DFT results

PBE gives rhombohedral LiH3F4 [R32] a cell volume V (hexagonal axes) of 221.3 Å³ and a number of atoms in the cell of 24. r2SCAN+rVV10 gives trigonal PtIr2 [P-3m1] a cell volume V of 43.29 Å³ and a number of atoms in the cell of 3. r2SCAN+rVV10 predicts that orthorhombic PuCsSeF2 [Cmcm] has a cell volume V (20 atoms) of 506.4 Å³. SevenNet-l3i5 (machine-learned potential) predicts that TiCoSi [Pnma] has a cell volume V (12 atoms) of 155.4 Å³. HSE03 gives tetragonal WLa2 [I4/mmm] a cell volume V of 181.2 Å³ and a number of formula units Z of 2. PBEsol gives tetragonal InRuTiSc [P4mm] a cell volume V (Z = 1) of 70.02 Å³. r2SCAN+rVV10 predicts that 3R-tantalum disulfide [R3m] has a cell volume V (hexagonal axes) of 176.8 Å³, a number of formula units Z of 3 and a volume per atom of 19.65 Å³. rigid-ion Morse (force field) gives tetragonal TiZrSr2O6 [I4/m] a cell volume V of 262.0 Å³ and a number of formula units Z of 2.